{"compound": "CuPSe", "space_group": "Pnma", "method": "r2SCANh", "calculated density [g/cm^3]": 4.97, "ΔE vs. competing phases [meV/atom]": 19}
{"compound": "double perovskite Ba2LuNbO6", "method": "r2SCAN", "remark": "without LO-TO splitting", "highest Γ-point phonon frequency [cm^-1]": 805}
{"compound": "Ta2H7SiAs3O18", "space_group": "Pc", "method": "r2SCAN", "net spin moment [Bohr magnetons per atom]": 0.00}
{"compound": "tetragonal W5Si3", "method": "r2SCAN", "net spin moment [Bohr magnetons per atom]": 0.00}
{"compound": "intermetallic Cu2ZnGa", "space_group": "Pnma", "method": "a learned potential, at 300 K with vibrations, on a structure that the potential relaxed and DFT didn't", "volume at room temperature from a machine-learned potential including vibrational effects [Å³/atom]": 13.24}
{"compound": "cesium gold antimonide (Cs4AuSb)", "space_group": "Cmcm", "method": "HSE06", "calculated bandgap [eV]": 0.55}
{"compound": "PbSb2O6", "space_group": "P-31m", "system": "-1% biaxial strain in the (0001) plane", "method": "PBEsol", "minimum optical phonon frequency ω_min at the Γ point (imaginary modes negative) [cm^-1]": 78.46, "average κL at room temperature [W m-1 K-1]": 5.477, "lattice thermal conductivity perpendicular to the c axis at room temperature [W m-1 K-1]": 6.906, "c-axis component of the lattice thermal conductivity tensor at room temperature [W m-1 K-1]": 2.619, "isotropic average of the lattice thermal conductivity tensor at room temperature in the absence of isotopic disorder [W m-1 K-1]": 5.502}
{"compound": "ordered MoI1.5Cl1.5", "space_group": "Cc", "method": "r2SCAN", "net spin moment [Bohr magnetons per atom]": 0.00}